We ran r2SCAN+rVV10 on Nd2Bi (I4/mmm) and found that its σ$_{abs}$/V for a small spherical nanoparticle in water at λ = 400–700 nm is 15 μm²/μm³ and its σ$_{abs}$/V for a small spherical nanoparticle in water at λ = 700–1350 nm is 7.6 μm²/μm³.